Computed values

With HSE06, we obtain for WVCN (Amm2) a volume of the conventional unit cell of 150.2 Å³, a number of atoms in the cell of 16 and a volume per atom of 9.385 Å³. With r²SCAN+rVV10, we obtain for BiBa4AsO (I4mm) a volume of the conventional unit cell (14 atoms) of 491.3 Å³. Calculations on ZrAg7F15 (Cm) with HSE06 yield a volume of the conventional unit cell (Z = 2) of 712.5 Å³. Calculations on Ni2Pt2Cr (C2/m) with PBEsol (remark: not the ground state) yield a volume of the conventional unit cell of 124.6 Å³ and a number of atoms in the cell of 10. With PBEsol+D3, we obtain for BaPbF4 (P4/mmm) a volume of the conventional unit cell of 108.4 Å³ and a number of formula units Z of 1. Calculations on Ga3Ru4Cr (I4/mmm) with PBEsol yield a volume of the conventional unit cell (Z = 2) of 210.2 Å³. With PET-MAD-S 1.6 (machine-learned potential), we obtain for YZrB4 (P6/mmm) a volume of the conventional unit cell of 67.21 Å³ and a number of formula units Z of 1. Calculations on SnPb3Se2Te2 (Cm) with PBEsol yield a volume of the conventional unit cell (16 atoms) of 484.4 Å³. Calculations on Ga2Sb (P6_3/mmc) with SevenNet-l3i5 (machine-learned potential) yield a volume of the conventional unit cell of 138.1 Å³ and a number of atoms in the cell of 6. With r2SCAN, we obtain for RhLaAs2 (R-3m) a volume of the conventional unit cell (hexagonal axes) of 247.8 Å³ and a number of formula units Z of 3. With r²SCAN+rVV10, we obtain for GaReSi (Cmcm) a volume of the conventional unit cell of 161.6 Å³ and a number of formula units Z of 4. Calculations on AgGaSnS4 (I-4) with PBEsol yield a volume of the conventional unit cell (Z = 2) of 326.0 Å³ and a volume per atom of 23.28 Å³. Calculations on Zn2Cs2AsSb (P-6m2) with PBEsol yield a volume of the conventional unit cell of 197.0 Å³, a number of formula units Z of 1 and a volume per atom of 32.83 Å³. With r2SCAN, we obtain for BaSrMg5Hg5 (Pmmm) a volume of the conventional unit cell of 310.8 Å³ and a number of formula units Z of 1. With r²SCANh, we obtain for ordered Cd0.25Zn0.75Se0.25S0.5Te0.25 (Cm) a volume of the conventional unit cell of 381.8 Å³ and a number of atoms in the cell of 16. Calculations on ordered W0.5Mo0.5Pt (Pmmm) with HSE06 yield a volume of the conventional unit cell of 60.15 Å³, a number of atoms in the cell of 4 and a volume per atom of 15.04 Å³. With r2SCAN, we obtain for Ti4MgN5 (Immm) a volume of the conventional unit cell of 190.4 Å³ and a number of atoms in the cell of 20. With vdW-DF-cx, we obtain for ordered In0.5Al0.5P0.25As0.75 (Cm) a volume of the conventional unit cell of 398.2 Å³ and a number of atoms in the cell of 16. Calculations on SnGaTe (R-3m) with r²SCAN+rVV10 yield a volume of the conventional unit cell (hexagonal axes) of 578.9 Å³, a number of atoms in the cell of 18 and a volume per atom of 32.16 Å³. Calculations on Sr4Sb2O (P21/m) with r²SCAN+rVV10 yield a volume of the conventional unit cell of 457.9 Å³, a number of formula units Z of 2 and a volume per atom of 32.71 Å³. Calculations on V3B4 (C2/m) with HSE06 yield a volume of the conventional unit cell (14 atoms) of 116.0 Å³ and a volume per atom of 8.289 Å³. Calculations on Ti2B (C2/m) with r2SCAN yield a volume of the conventional unit cell of 155.9 Å³ and a number of formula units Z of 4. With optB88-vdW, we obtain for PbCaKRbO4 (P2/m) a volume of the conventional unit cell of 134.9 Å³ and a number of atoms in the cell of 8. With PET-OMat-S (machine-learned potential), we obtain for GaV2ZrN (Cmcm) a volume of the conventional unit cell of 273.9 Å³ and a number of atoms in the cell of 20.